Computed values

Calculations on the a-Al₂O₃–BiNi interface with r2SCAN with HSE06 band edges (remark: a learned potential made the glass; doubtful) yield an EF − Ev at the interface of 4.013 eV.